Na6VF8 (Fm-3m, no. 225) / r²SCAN+U / magnetization 0.18 T